Simulation summary

Task: estimate the SevenNet-0 (machine-learned potential) result for WAs4 in C2/c (remark: doubtful: it relaxed to a cell whose proportions differ from the given one's by over 8%).
Answer: formation energy from the elements 0.00 eV per atom